First-principles data

formula	symmetry	system	method	hole deformation potential [eV]
HfSnS3	Pnma, No. 62	-	strained cells' levels (r²SCAN, without spin-orbit coupling)	2.3
ordered PbSe0.5S0.5	R-3m, No. 166	temperature: 900, bands: hse06, carriers: holes, doping: 19	strained cells' levels (r²SCAN, without spin-orbit coupling)	3.7
CaGe3Te4	R3m, No. 160	temperature: 600, bands: hse06, carriers: holes, doping: 19	strained cells' levels (r²SCAN, without spin-orbit coupling)	1.9
Ag2ZnSnTe4	I-4, No. 82	temperature: 900, bands: hse06, carriers: holes, doping: 19	strained cells' levels (r²SCAN, without spin-orbit coupling)	3.0
BaTaNbSe4	Pbcm, No. 57	temperature: 600, bands: hse06, carriers: holes, doping: 19	strained cells' levels (r²SCAN, without spin-orbit coupling)	2.4
AlSb (aluminium antimonide)	F-43m, No. 216	-	strained cells' levels (r²SCAN, without spin-orbit coupling)	2.3